According to DFT (r2SCAN), TiRhPdZn (F-43m, #216) has an orbital-resolved DOS at EF for Ti 3d (eV⁻¹ per Ti atom) of 1.21, an orbital-resolved DOS at EF for Rh 4d (eV⁻¹ per Rh atom) of 0.62, an orbital-resolved DOS at EF for Pd 4d (eV⁻¹ per Pd atom) of 0.49 and an orbital-resolved DOS at EF for Zn 3d (eV⁻¹ per Zn atom) of 0.011. According to DFT (r2SCAN), Hf2NbZn2 (C2/m, #12) has a reflectivity at 450 nm of 50 %, a reflectivity at 550 nm of 53 %, a reflectivity at 633 nm of 57 % and a reflectivity at 650 nm of 57 %. At the r2SCAN with spin–orbit coupling level, SrPtRhO6 (P312) shows a m_orb(Pt) for M ∥ c of 0.050 μ_B, a m_orb(Rh) for M ∥ c of 0.078 μ_B, a m_orb(O) for M ∥ c of 0.014 μ_B, an orbital magnetic moment of platinum with spins along [1 −1 0] of 0.077 μ_B, an orbital magnetic moment of rhodium with spins along [1 −1 0] of 0.085 μ_B and an orbital magnetic moment of oxygen with spins along [1 −1 0] of 0.016 μ_B. According to r2SCAN with HSE06 band edges, a Sb vacancy defect in Y3Au3Sb4 (I-43d, #220) (remark: further charges may be stable) has a (+/0) thermodynamic transition level above the valence band edge of 0.63 eV, a (+/0) thermodynamic transition level below the conduction band edge of 0.34 eV, a (0/−) thermodynamic transition level above the valence band edge of 0.75 eV, a (0/−) thermodynamic transition level below the conduction band edge of 0.22 eV, a (−/2−) thermodynamic transition level above the valence band edge of 0.93 eV and a (−/2−) thermodynamic transition level below the conduction band edge of 0.04 eV. At the DFT (r2SCAN) level, Ag2Zn4Al3 (C2/m, #12) shows an imaginary part of the interband dielectric function at 3 eV of 11 and an imaginary part of the interband dielectric function at 5 eV of 2.2. At the r2SCAN+rVV10 shifted to the HSE06 gap level, Na4U3S8 (R-3m) shows a refractive index at 589 nm (E ⊥ c) of 3.06 and a refractive index for 589 nm light polarised parallel to the c-axis of 2.04. According to r2SCAN+U, Na3NpO4 (Fmmm, #69) has an energy above the ground-state hull of 0.0 meV atom⁻¹ and a density of 5.80 g/cc. At the r2SCAN+rVV10 with HSE06 band edges level, antisite Se on the Te sublattice in ordered GeTe0.5Se0.5 (R3m, #160) (Δμ at the growth limit of lowest defect ΔHf) shows an energy of defect formation with the Fermi level at the gap centre of 0.07 eV. At the HSE06+D3(BJ) level, C12F8N4O2 (C2/m, #12) shows an electron effective mass m* of 5.49 m₀. According to r2SCAN+rVV10, I41md NbP(001) on Fm-3m Co2MnSi(110) has a closest atomic contact across the interface of 2.46 angstrom. According to DFT (r2SCAN), Nb3B2 (P4/mbm, #127) has a modulus of rigidity of 177 GPa and a Young's modulus of elasticity of 428 GPa. At the HSE06 with spin–orbit coupling level, electron carriers in GaNbO4 (I-4, #82) shows a S (900 K, doping 1e+18 cm⁻³) of -739 μV K⁻¹, a S (900 K, doping 1e+19 cm⁻³) of -541 μV K⁻¹, a S (900 K, doping 1e+20 cm⁻³) of -346 μV K⁻¹ and a S (900 K, doping 1e+21 cm⁻³) of -169 μV K⁻¹. According to DFT (r2SCAN), Ta10Ge6C (P-31m, #162) has a volume of 16 Å³/atom. According to DFT (r2SCAN), CeZrPd4Si4 (P4/mmm, #123) has a net spin moment of 0.0 μB/atom. At the DFT (r2SCAN) level, RhPd4Pt15 (P4/mmm) shows a total DOS at the Fermi energy calculated with SOC of 1.57 per eV per atom. At the r2SCAN with spin–orbit coupling level, Nb2Co2Au (P4/mbm) shows a m_orb(Nb) for M ∥ c of 0.000 μ_B, an orbital contribution to the Nb magnetic moment with spins oriented along the a axis of -0.002 μ_B and an orbital contribution to the Co magnetic moment with spins oriented along the a axis of 0.043 μ_B. According to GAM, Al3InNPAs2 (Pmm2, #25) has a formation energy of 0.1 eV/atom. According to DFT (r2SCAN), Hf2CI2 (P-3m1, #164) has an ωp,mid/ωp,max (principal values) of 1, a planar-surface αs of 62 %, a light transmittance τv of a layer of thickness 200 nm under daylight illumination of 5 %, a localised surface plasmon Q factor (−ε1/ε2) for 555 nm light of 0.00, a reflectance R at λ = 555 nm of 22 % and a reflectance difference between polarizations at 555 nm of 12 points. According to r2SCAN+rVV10, C6H14N8O2 (C2/c, #15) has a pressure coefficient of the band gap dE_g/dP of -173 meV/GPa, a calculated volume deformation potential of the band gap aV of 2.59 eV, a calculated change in the smallest direct energy gap per unit volumetric strain of 2.39 eV and a bulk modulus of 14.9 GPa. At the DFT (r2SCAN) level, Li2ZrN2 (R-3m, #166) shows a net spin moment of 0.0 μB/atom. At the HISS+SOC level, Ta8AlGaGe2 (P422, #89) ((001) in-plane biaxial strain of -1.2%) shows a volume of 16 Å³/atom. At the OFR2 level, HfNbMo2N4 (P-3m1, #164) (ordered P-3m1 structure with 0% unlike-atom pairs) shows an electronic density of states near the Fermi level (within about 0.4 eV) of 0.465 states/eV per atom. According to r2SCAN+rVV10, TaCo2As3 (Pn-3m, #224) has a density of 9.42 g/cc, an energy relative to the most stable decomposition products of 280 meV atom⁻¹, a cohesive energy of the solid of 4.69 eV/atom and a density of states at the Fermi level of 0.89 per eV per atom. At the DFT (r2SCAN) level, LaRh3Bi (Imma, #74) shows a calculated VBM–CBM gap of 0.0 eV. At the DFT (r2SCAN) level, Y4Ni3Ru (P4/mmm, #123) shows an orbital-resolved DOS at EF for Y 4d (eV⁻¹ per Y atom) of 0.40, an orbital-resolved DOS at EF for Ni 3d (eV⁻¹ per Ni atom) of 0.38 and an orbital-resolved DOS at EF for Ru 4d (eV⁻¹ per Ru atom) of 0.22. According to r2SCAN with spin–orbit coupling, Pd14PtAl (Amm2, #38) has a theoretical maximum energy product of 9 kJ/m³ and a net spin magnetization of 0.21 T. At the hybrid DFT (HSE06) level, MgZn4S3Se2 (R3m, #160) shows a volume of 22 Å³/atom. According to DFT (LDA), Al6PSb5 (Pmm2, #25) has a hole effective mass (harmonic mean over directions) of 0.283 m₀. At the r2SCAN with HSE06 band edges level, C on O's site in SrBe3O4 (P-62c) (site 2d at 2/3 1/3 0.25, in the growth that favours it most) (remark: further charges may be stable) shows a defect formation energy at the valence band maximum (q = -2) of 12.31 eV. According to hybrid DFT (HSE06), C20H28CoN4O12 (P-1, #2) has a calculated minimum direct energy gap of 3.81 eV. According to DFT (r2SCAN), Ba5Ga2Bi (I4/mcm, #140) has a plasma energy ħω_p of 1.74 eV, a r.m.s. Fermi speed of 3.29 ×10⁵ m/s, an electrical resistivity times electron MFP of 56.7 ×10⁻¹⁶ Ω m², a plasma frequency along the direction where it is lowest of 1.01 eV, an ωp,max of 2.01 eV and a ρλ along the most favorable axis of 43.0 ×10⁻¹⁶ Ω m². At the HSE06 with spin-orbit coupling where it matters, at 300 K level, Ag2CdSnTe2Se2 (C2, #5) shows a HSE06 density-of-states hole mass mdh of 0.53 m₀.